Calculated properties

amorphous ITZO (In:Sn:Zn = 84:9:7) by r2SCAN+rVV10 (remark: a learned potential made the glass) => density (d) 6.747 g/cm3, tensile modulus 104.142 GPa, average cation coordination 5.560, mean bond length ⟨d⟩ 2.140 Å, formation energy E_f -1.748 eV atom⁻¹